DFT results

formula; space group; case; functional; remark; result
Ba3Ni2Ga9; Immm; -; r2SCAN; -; "reflectivity at 450 nm 49 %; reflectivity at 550 nm 55 %; reflectivity at 633 nm 57 %; reflectivity at 650 nm 57 %"
AlInPd5; P4/mmm; -; r2SCAN; -; "stiffness coefficient c11 197 GPa; stiffness coefficient c12 113 GPa; stiffness coefficient c13 137 GPa; stiffness coefficient c33 190 GPa; stiffness coefficient c44 55.7 GPa; stiffness coefficient c66 57.2 GPa"
PuK2Br5; Pnma; -; r²SCAN+U; -; saturation magnetization 0.22 T
SnCsF2Br; Cm; ε_[010] = +0.75%, uniaxial; PBEsol+D3(BJ); -; "ΔE vs. the undeformed cell 0.037 meV per atom; uniaxial stress (tension positive) 0.223 GPa"
Im-3m W(110) on Imma Ca3GeO(110); -; -; r²SCAN+rVV10; this method failed a lab check: work of separation; work of separation per unit area 2.56 J/m^2
Fe8VSc3; R3m; -; r2SCAN; -; calculated VBM–CBM gap 0.00 eV
ZnIrLaCa; Amm2; -; PET-MAD-S 1.6 (machine-learned potential); -; lowest zone-centre optic mode frequency (negative when imaginary) 79.01 cm⁻¹
ScCu4Ag; F-43m; -; r2SCAN; -; "shear modulus μ 51.5 GPa; elastic modulus 137 GPa; negative ratio of transverse to axial strain 0.33; density ρ 8.13 g/cm3; incompressibility K 132 GPa; AU 0.02"
ordered Cs0.5K0.5CdCl2Br; I4/mmm; -; r²SCAN+D4; -; formation energy -1.69 eV/atom
WNa2S4; I-42m; -; r²SCAN+rVV10; -; cohesion energy calculated with SO coupling 4.14 eV/atom
AgCaSr2N; P4/mmm; -; r²SCAN+rVV10; -; "Fermi-level DOS projected onto Sr 4d orbitals (per eV per Sr atom) 0.54; Fermi-level DOS projected onto Ca 3d orbitals (per eV per Ca atom) 0.40; Fermi-level DOS projected onto Ag 4d orbitals (per eV per Ag atom) 0.020; Fermi-level DOS projected onto N 2p orbitals (per eV per N atom) 0.18"
NpCoCsS3; Cmcm; -; r²SCAN+rVV10; -; magnetic moment per atom 0.00 μB/atom